Simulation summary

r2SCAN+rVV10 predicts that orthorhombic Ca₂Se₄Si (No. 62) (temp. 300 K) has a frequency below which phonons contribute 50% of κ_L of 35 cm^-1 and a frequency below which phonons contribute 90% of κ_L of 106 cm^-1.